First-principles data

Bi$_{2}$PoTe$_{2}$ (P-3m1) by r2SCAN+D4 => unit-cell volume (Z = 1) 184.2 Å³, volume per atom 36.84 Å³
Zr$_{3}$Al (Pm-3n) by DFT (r2SCAN) => unit-cell volume 170.4 Å³, number of atoms in the cell 8, volume per atom 21.29 Å³
AgZn$_{2}$GaS$_{4}$ (I-42m) by DFT (PBEsol) => unit-cell volume (Z = 2) 320.9 Å³
Ce$_{2}$NiRu$_{3}$Si$_{4}$ (P-4m2) by DFT (r2SCAN) => unit-cell volume 167.8 Å³, number of atoms in the cell 10
Zn$_{2}$Sn$_{2}$SbAs$_{3}$ (C2) by r2SCAN+rVV10 => unit-cell volume (16 atoms) 422.9 Å³, volume per atom 26.43 Å³
double perovskite Sr$_{2}$TbRuO$_{6}$ by DFT (r2SCAN) => unit-cell volume 275.8 Å³, number of atoms in the cell 20
Ti3SiS8 (R-3m) by DFT-LDA => unit-cell volume (hexagonal axes) 640.9 Å³, number of formula units Z 3
C$_{13}$H$_{21}$ClO$_{4}$ (P-1) by r2SCAN+rVV10 => unit-cell volume 659.9 Å³, number of formula units Z 2, volume per atom 8.460 Å³
Ca$_{3}$Ga$_{2}$Si$_{4}$ (C2/m) by DFT (r2SCAN) => unit-cell volume (18 atoms) 377.8 Å³
Sr$_{2}$CuO$_{2}$F$_{2}$ (I4/mmm) by WC => unit-cell volume 197.5 Å³, number of formula units Z 2
SrPbCu$_{2}$O$_{4}$ (I4mm) by DFT (r2SCAN) => unit-cell volume 216.8 Å³, number of formula units Z 2
IrCu$_{3}$ (Pm-3m) by SevenNet-0 (machine-learned potential) => unit-cell volume 50.23 Å³, number of atoms in the cell 4
ScFe$_{4}$Au (F-43m) by MACE-MPA-0 (machine-learned potential) => unit-cell volume 336.4 Å³, number of atoms in the cell 24
LiPd$_{2}$Au$_{9}$ (P-3m1) by MACE-MPA-0 (machine-learned potential) => unit-cell volume (Z = 1) 207.2 Å³
MgIrSn (Pnma) by DFT (r2SCAN) => unit-cell volume 247.9 Å³, number of formula units Z 4
BaSr$_{5}$Pd$_{4}$Cd$_{4}$ (C2) by DFT (PBEsol) (remark: doubtful: it relaxed to a cell whose proportions differ from the given one's by over 8%) => unit-cell volume 795.0 Å³, number of formula units Z 2